{"formula": "Al4Mn4La3", "sg": "I4/mmm", "xc": "DFT (r2SCAN)", "volume of the conventional unit cell (22 atoms) [Å³]": 508.0}
{"formula": "CoVS4", "sg": "Cmmm", "xc": "SevenNet-0 (machine-learned potential)", "unit cell volume [Å³]": 189.8, "number of atoms in the cell": 12}
{"formula": "AlIrSc2", "sg": "P4/mmm", "xc": "OFR2", "cell volume [Å³]": 70.56, "number of atoms in the cell": 4}
{"formula": "La2ScGaO6", "sg": "P4/mmm", "xc": "DFT (PBEsol)", "unit-cell volume (Z = 1) [Å³]": 123.3}
{"formula": "Sn2Mo", "sg": "I4/mcm", "xc": "PET-OMat-S (machine-learned potential)", "unit-cell volume [Å³]": 252.6, "number of formula units Z": 4, "volume per atom [Å³]": 21.05}
{"formula": "Sc3Cu3SiGe2", "sg": "P-62m", "xc": "DFT (PBEsol)", "unit cell volume (9 atoms) [Å³]": 139.1}
{"formula": "Bi2Te3-type indium(III) telluride", "xc": "rVV10", "volume of the unit cell (hexagonal axes) [Å³]": 483.2, "number of atoms in the cell": 15}
{"formula": "CdMgSiGeO6", "sg": "R3", "xc": "PET-OMat-S (machine-learned potential)", "unit-cell volume (hexagonal axes) [Å³]": 293.2, "number of formula units Z": 3, "volume per atom [Å³]": 9.774}
{"formula": "magnesium phosphide", "sg": "P-3m1", "xc": "DFT (r2SCAN)", "cell volume V (Z = 1) [Å³]": 97.20, "volume per atom [Å³]": 19.44}
{"formula": "Ta2Rb3AsS11", "sg": "Cc", "xc": "PBE+D3", "unit cell volume [Å³]": 1741, "number of formula units Z": 4, "volume per atom [Å³]": 25.61}
{"formula": "Zn2Ta", "sg": "Fd-3m", "xc": "DFT (PBEsol)", "volume of the unit cell [Å³]": 340.9, "number of atoms in the cell": 24}
{"formula": "FeAgBaAs2", "sg": "F222", "xc": "PET-OMat-S (machine-learned potential)", "unit-cell volume [Å³]": 465.4, "number of atoms in the cell": 20}
{"formula": "gallium(III) sulfide", "sg": "Imm2", "xc": "DFT-LDA", "unit-cell volume (10 atoms) [Å³]": 205.8}
{"formula": "SnLi2K2Se4", "sg": "C2/m", "xc": "hybrid DFT (HSE06)", "unit cell volume (18 atoms) [Å³]": 448.2}
{"formula": "BaLa2Au3Ge3", "sg": "P-6m2", "xc": "DFT (PBE)", "cell volume V [Å³]": 231.5, "number of atoms in the cell": 9}
{"formula": "NaMnSb", "sg": "Pnma", "xc": "r2SCAN+rVV10", "cell volume V [Å³]": 282.7, "number of formula units Z": 4}
{"formula": "Al4Ru5Nb", "sg": "P4/mmm", "xc": "LAK", "unit cell volume [Å³]": 143.4, "number of formula units Z": 1}
{"formula": "Ta2ZrNbN4", "sg": "Pmm2", "xc": "AM05", "volume of the conventional unit cell (Z = 1) [Å³]": 86.01}
{"formula": "CdBaO2", "sg": "P3121", "xc": "DFT (r2SCAN)", "conventional cell volume (12 atoms) [Å³]": 235.2}
{"formula": "AlCuGeSiP4", "sg": "Pc", "xc": "DFT (r2SCAN)", "unit-cell volume [Å³]": 303.2, "number of atoms in the cell": 16}
{"formula": "Zn6Cu5S9", "sg": "P3m1", "xc": "DFT (r2SCAN)", "cell volume (20 atoms) [Å³]": 356.2}
{"formula": "NbTaGe", "sg": "Fmmm", "xc": "DFT (r2SCAN)", "unit cell volume [Å³]": 405.1, "number of atoms in the cell": 24, "volume per atom [Å³]": 16.88}
{"formula": "SnGaBa2As", "sg": "P21/m", "xc": "DFT (r2SCAN)", "conventional cell volume [Å³]": 361.4, "number of formula units Z": 2, "volume per atom [Å³]": 36.14}
{"formula": "Nb2WHfN4", "sg": "P-6m2", "xc": "DFT (PBE)", "unit-cell volume (8 atoms) [Å³]": 87.30}